DFT-r2SCAN gives InGaP₂(110) contacted by Cu an interface energy of 1.00 J/m². DFT-r2SCAN gives Si(110) contacted by Pt₃Sn an interface energy of -1.11 J/m². DFT-r2SCAN predicts that 3C-SiC(110) contacted by Hf₂Ga₃ has an interface energy of 2.07 J/m². DFT-r2SCAN predicts that GaN(101̄0) contacted by V₂H has an interface energy of 0.88 J/m². DFT-r2SCAN predicts that F-terminated diamond(110) contacted by Zr₂Si has an interface energy of -3.03 J/m². DFT-r2SCAN gives Si(110) contacted by Hf₅Si₃, with As segregation an interface energy of 0.81 J/m². DFT-r2SCAN predicts that Si(110) contacted by NiSi, with Ge segregation has an interface energy of 1.31 J/m². DFT-r2SCAN predicts that 4H-SiC(0001̄) contacted by IrGe has an interface energy of 1.25 J/m². DFT-r2SCAN predicts that 4H-SiC(0001) contacted by Lu₅Si₃ has an interface energy of 1.70 J/m². DFT-r2SCAN gives AlP(110) contacted by NiSi an interface energy of 1.41 J/m². DFT-r2SCAN predicts that Ga₂AsP(110) contacted by HfSi has an interface energy of 0.61 J/m². DFT-r2SCAN predicts that 4H-SiC(0001) contacted by TaCo₂Ga has an interface energy of 2.59 J/m². DFT-r2SCAN predicts that Si(110) contacted by ZrSi, with Mo segregation has an interface energy of 1.21 J/m². DFT-r2SCAN gives c-BN(001) contacted by ZrZn an interface energy of 2.75 J/m². DFT-r2SCAN gives β-Ga₂O₃(010) contacted by TiN an interface energy of 1.19 J/m². DFT-r2SCAN predicts that Si(001) contacted by HfSi, with B segregation has an interface energy of 1.70 J/m². DFT-r2SCAN gives WIr3 on InAlP2(001) an interface energy of 1.08 J/m². DFT-r2SCAN gives ZnTe(001) contacted by Pd₂Si an interface energy of 0.95 J/m². DFT-r2SCAN predicts that ZrRu2 on β-Ga2O3(-201) has an interface energy of -0.14 J/m². DFT-r2SCAN gives 3C-SiC(001) contacted by RhSn₂ an interface energy of 1.15 J/m². DFT-r2SCAN gives β-Ga₂O₃(001) contacted by Hf₄CuSi₄ an interface energy of -1.53 J/m². DFT-r2SCAN predicts that Mo3Si on Si(110), with segregated Y has an interface energy of 0.82 J/m². DFT-r2SCAN predicts that NbTe2 on SiGe(110) has an interface energy of 0.98 J/m². DFT-r2SCAN gives GaN(0001̄) contacted by Ca₅Sb₃ an interface energy of 1.08 J/m².